According to PET-MAD-S 1.6 (machine-learned potential), Hf2Pd (space group I4/mmm) has a cell volume (6 atoms) of 115.5 Å³ and a volume per atom of 19.25 Å³. According to BEEF-vdW, Ca₂Y₂AgAuTe₆ (space group Amm2, #38) has a unit-cell volume (24 atoms) of 730.2 Å³. At the PBE+D3(BJ) level, WNbS₃Te (space group P6̄m2, #187) shows a unit cell volume (Z = 2) of 231.7 Å³. At the vdW-DF-cx level, HfTi2MoN4 (space group P3m1) shows a unit cell volume (8 atoms) of 80.79 Å³ and a volume per atom of 10.10 Å³. According to vdW-DF-cx, α-PbAlO(BO₃) has a cell volume V (28 atoms) of 321.4 Å³. According to r2SCAN+rVV10, TiSnSe3 (space group Pnma) has a volume of the conventional unit cell (20 atoms) of 491.8 Å³ and a volume per atom of 24.59 Å³. According to GGA-PBEsol, La₃CrO (space group Pm3̄m, #221) has a conventional cell volume of 122.5 Å³ and a number of atoms in the cell of 5. At the r2SCAN meta-GGA level, La₃Hf₄N₃ (space group P3, #143) shows a volume of the conventional unit cell of 1622 Å³ and a number of atoms in the cell of 80.